Computed values

formula	symmetry	case	measured	method	remark	result
CrS₆Ta₂	No. 12	2D sheet, layer count 1	-	HSE06+D3(BJ)	-	near-Fermi-level density of states (DOS, window half-width ≈ 0.2 eV) 0.223 states/eV per atom; spin polarization near EF -44.12 %; maximum site-projected spin moment 2.820 μB
AgAu₅	No. 189	-	-	PBEsol	-	near-Fermi-level density of states (DOS, window half-width ≈ 0.2 eV) 0.292 states/eV per atom; free-carrier plasma energy averaged over all directions 8.251 eV; unscreened plasma energy in the basal plane 8.229 eV; intraband plasma energy for polarisation parallel to the c axis 8.295 eV; (ρλ)_avg over directions 8.916 10⁻¹⁶ Ω m²; resistivity–mean free path product in the basal plane 8.857 10⁻¹⁶ Ω m²
AuPd2Zn	I4/mmm	-	-	TM	-	near-Fermi-level density of states (DOS, window half-width ≈ 0.2 eV) 0.291 states/eV per atom; average Fermi velocity 8.152 10⁵ m/s
Hf₂N₃Zr₂	No. 160	+1.6% [0001] uniaxial strain, lateral dimensions fixed	-	PBEsol	-	near-Fermi-level density of states (DOS, window half-width ≈ 0.2 eV) 0.636 states/eV per atom; energy difference ΔE with respect to the unstrained lattice 3.809 meV/atom; uniaxial stress (+ tensile, − compressive) 5.951 GPa
B2 RuAl	Pm-3m	+1.6% biaxial strain in the (110) plane	-	LAK	-	near-Fermi-level density of states (DOS, window half-width ≈ 0.2 eV) 0.787 states/eV per atom; average Fermi velocity 5.588 10⁵ m/s; energy difference ΔE with respect to the unstrained lattice 7.219 meV/atom; mean in-plane stress σ∥ (positive = tensile) 5.847 GPa
CrMn₃W₂	No. 166	-	-	TM	-	near-Fermi-level density of states (DOS, window half-width ≈ 0.2 eV) 1.191 states/eV per atom; spin polarization near EF -5.15 %; maximum site-projected spin moment 0.466 μB
CMgMoNb	No. 164	constrained to the NbMoInC lattice	-	r²SCAN+SOC	-	near-Fermi-level density of states (DOS, window half-width ≈ 0.2 eV) 0.610 states/eV per atom
BInP₂	No. 160	uniaxial strain ∥ [11̄00]: -1.2%	-	PBEsol	-	near-Fermi-level density of states (DOS, window half-width ≈ 0.2 eV) 0.119 states/eV per atom; energy difference ΔE with respect to the unstrained lattice 0.753 meV/atom; uniaxial stress (+ tensile, − compressive) -1.094 GPa
AsAu	No. 63	-	-	PBEsol	-	near-Fermi-level density of states (DOS, window half-width ≈ 0.2 eV) 0.362 states/eV per atom; average Fermi velocity 6.542 10⁵ m/s
CaCu2Sn2	C2/m	-	-	PBEsol	-	near-Fermi-level density of states (DOS, window half-width ≈ 0.2 eV) 0.359 states/eV per atom; Voigt–Reuss–Hill shear modulus 31.20 GPa; Hill Young's modulus EH 81.52 GPa; Poisson's ratio from the Hill-averaged bulk and shear moduli 0.306; polycrystalline P-wave velocity 4.146 km/s; polycrystalline transverse sound velocity 2.191 km/s
FeRh	Pmma	-	FeRh (CsCl type, Pm-3m): ordered moment = 3.3 μB (for Fe, antiferromagnetic phase, neutron diffraction)	LDA	not the ground state	near-Fermi-level density of states (DOS, window half-width ≈ 0.2 eV) 1.676 states/eV per atom; spin polarization near EF 37.72 %; maximum site-projected spin moment 1.456 μB
NiBi2	C2/m	+1.6% uniaxial strain along [001]	-	vdW-DF2	-	near-Fermi-level density of states (DOS, window half-width ≈ 0.2 eV) 0.484 states/eV per atom
InY₂Zn	No. 123	-	-	LDA (VWN)	-	near-Fermi-level density of states (DOS, window half-width ≈ 0.2 eV) 0.767 states/eV per atom; average Fermi velocity 3.139 10⁵ m/s
Al₃AuGe₂Y₃	No. 189	-	-	HSE06	-	near-Fermi-level density of states (DOS, window half-width ≈ 0.2 eV) 0.382 states/eV per atom
AsGe₂PRu₄Sr₂	No. 38	(100) biaxial strain, ε = +1%	-	r²SCAN+rVV10	-	near-Fermi-level density of states (DOS, window half-width ≈ 0.2 eV) 0.429 states/eV per atom
AgCu2Al4	I4/mmm	-	-	LDA	-	near-Fermi-level density of states (DOS, window half-width ≈ 0.2 eV) 0.302 states/eV per atom
Se₆SnTaTi	No. 156	(101̄0) biaxial strain, ε = +1%	-	revTPSS	-	near-Fermi-level density of states (DOS, window half-width ≈ 0.2 eV) 0.346 states/eV per atom
AlMgPt₂Sr	No. 119	-	-	LDA	-	near-Fermi-level density of states (DOS, window half-width ≈ 0.2 eV) 0.405 states/eV per atom
Al₃Ti₂Zn	-	(100) surface slab, ≈8-Å-thick layer with the outermost Al substituted by Sn, indices in the ordered crystal's lattice basis	-	HSE06	-	near-Fermi-level density of states (DOS, window half-width ≈ 0.2 eV) 0.415 states/eV per atom
Au₂CdLa	No. 225	-	-	HSE12s	-	near-Fermi-level density of states (DOS, window half-width ≈ 0.2 eV) 0.710 states/eV per atom; average Fermi velocity 6.327 10⁵ m/s
BaInRh₂	No. 194	-	-	BEEF-vdW	-	near-Fermi-level density of states (DOS, window half-width ≈ 0.2 eV) 0.737 states/eV per atom
CoMn₂Si	No. 216	-	-	PBEsol	-	near-Fermi-level density of states (DOS, window half-width ≈ 0.2 eV) 0.772 states/eV per atom; average Fermi velocity 1.364 10⁵ m/s; spin polarization near EF 97.61 %; maximum site-projected spin moment 2.494 μB
GeSi	No. 146	at 2.5 GPa	-	HSE06	-	near-Fermi-level density of states (DOS, window half-width ≈ 0.2 eV) 0.029 states/eV per atom
Ti₅WZn₂	No. 139	-	-	LDA (VWN)	-	near-Fermi-level density of states (DOS, window half-width ≈ 0.2 eV) 1.400 states/eV per atom